According to DFT (r2SCAN), CrFe$_2$PtN (P4/mmm) has an energy above the ground-state hull of 180 meV atom⁻¹, a cohesive energy E$_c$ of 4.97 eV/atom, a DOS(E$_F$) of 0.47 per eV per atom, a Sommerfeld parameter γ from the bare DOS at E$_F$ of 5.60 mJ/(mol K²), a density ρ of 10.46 g/cm3 and a formation energy with SOC of -0.308 eV/atom.

At the DFT (r2SCAN) level, Fe8Co2Ni (C2/m) shows an energy above the ground-state hull of 25 meV atom⁻¹, a cohesive energy E$_c$ of 4.77 eV/atom, a DOS(E$_F$) of 0.48 per eV per atom, a Sommerfeld parameter γ from the bare DOS at E$_F$ of 12.3 mJ/(mol K²) and a density ρ of 8.15 g/cm3.